PBEsol run on HfZrSi₂O₈ (I4̄m2) finished: hole conductivity effective mass (directional harmonic mean) = 2.338 m_0, max. Γ phonon freq. (computed cell) = 1008 cm-1, ΔE_mix vs. I41/amd HfSiO₄ and I41/amd ZrSiO₄ = 0.502 meV atom⁻¹
LDA run on Mg₂PI (R3̄m) finished: hole conductivity effective mass (directional harmonic mean) = 0.367 m_0, Voigt–Reuss–Hill shear modulus = 28.71 GPa, VRH Young's modulus = 72.58 GPa, elastic modulus C11 = 115.2 GPa, elastic modulus C12 = 30.55 GPa
r2SCAN run on Sn3SiO8 (Immm) finished: hole conductivity effective mass (directional harmonic mean) = 1.408 m_0
GLLB-SC run on Zn₂STe (R3m), -0.5% uniaxial strain along [0001] finished: hole conductivity effective mass (directional harmonic mean) = 0.261 m_0
r2SCAN run on InBN₂ (P4̄m2) finished: hole conductivity effective mass (directional harmonic mean) = 0.345 m_0
LAK run on In₄Se₃S, two-dimensional crystal finished: hole conductivity effective mass (directional harmonic mean) = 3.717 m_0
rSCAN run on YGaN₂ (P3m1) (remark: doubtful) finished: hole conductivity effective mass (directional harmonic mean) = 8.838 m_0